| Compound | Space group | Case | Method | Remark | Result |
|---|---|---|---|---|---|
| HgAg2GeTe3S | #8 | conduction electrons | r2SCAN + spin-orbit coupling | The undoped crystal's own electrons and holes change the coefficient by 10 μV/K or more up to 10¹⁸ per cm³ at 600 K and up to 10¹⁹ at 900 K, and the second set's often at heavier doping and lower temperature too. Those values hang on the gap, and on giving electrons and holes the same relaxation time. r2SCAN usually makes a gap too narrow. HSE06 gives these bands a gap of 0.62 eV | thermopower at 300 K for a doping level of 1e+18 cm⁻³ -312 μV/K; thermopower at 300 K for a doping level of 1e+19 cm⁻³ -156 μV/K; thermopower at 300 K for a doping level of 1e+20 cm⁻³ -75 μV/K |
| CoHfP | #62 | conduction electrons | r2SCAN + spin-orbit coupling | The undoped crystal's own electrons and holes change the coefficient by 10 μV/K or more up to 10²⁰ per cm³ at 300 K, up to 10²¹ at 600 K and up to 10²¹ at 900 K, and the second set's often at heavier doping and lower temperature too. Those values hang on the overlap, and on giving electrons and holes the same relaxation time. r2SCAN can close a real gap. HSE06 gives these bands no gap | thermopower at 900 K for a doping level of 1e+18 cm⁻³ -39 μV/K; thermopower at 900 K for a doping level of 1e+19 cm⁻³ -39 μV/K; thermopower at 900 K for a doping level of 1e+20 cm⁻³ -44 μV/K; thermopower at 900 K for a doping level of 1e+21 cm⁻³ -69 μV/K |
| SnZr2Y | #63 | - | DFT (r2SCAN) | - | Sn 5p orbital occupancy per atom 3.3; mean energy of the filled tin 5p states measured from the Fermi level -2.16 eV |
| HfP2S6 | #84 | - | hybrid DFT (HSE06) | - | calculated direct gap Eg^dir 3.08 eV; calculated band gap with SOC 2.73 eV |
| Sr2InBi4 | I4/mmm | - | r2SCAN+rVV10 | - | E_f -0.56 eV atom⁻¹ |
| GaCd2LiS4 | #82 | with the lattice vectors of LiCd2GaSe4 | DFT (PBEsol) | - | elastic constant C33 44.28 GPa; elastic constant C44 24.77 GPa; Poisson's ratio from the Hill-averaged bulk and shear moduli 0.203; longitudinal sound speed in the polycrystalline material 3.900 km s⁻¹; aggregate shear-wave velocity VS 2.381 km s⁻¹; Debye temperature (elastic) 266.3 K |
| AlGaPd2Sr | #129 | - | DFT (r2SCAN) | - | electric field gradient Vzz at Sr 0.99 ×10²¹ V/m²; EFG asymmetry parameter η at the Sr site 0.00; magnitude of e²qQ/h at the Sr site 7.27 MHz; Sr NQR frequency ν_NQR (highest line) 1.21 MHz; electric field gradient Vzz at Ga -2.72 ×10²¹ V/m²; EFG asymmetry parameter η at the Ga site 0.00 |
| Ag3SbSe2S2 | #5 | (100)-oriented surface, top layer Ag, then Se | r2SCAN+rVV10 | - | surface relaxation Δz of the outer Ag atoms (relative to the slab center, outward positive) -0.88 angstrom |